Simulation summary

C14H16CdN2O6 (space group P21/c) by r2SCAN+rVV10 → E_exf 20.4 meV Å⁻², exfoliation energy per atom 35 meV atom⁻¹, E_exf (unrelaxed layer) 31.2 meV Å⁻², ionisation energy I of the free-standing layer 5.59 eV, E_vac − E_CBM (monolayer) 1.85 eV
hexagonal yttrium monoselenide (space group P6̄m2) by r2SCAN → E_f -1.97 eV/atom
L12 Al₃Y (space group Pm3̄m) by r2SCAN → atomic volume 19.1 A^3/atom
BaZnO2 (space group P3121) by r2SCAN → theoretical band-gap energy 2.85 eV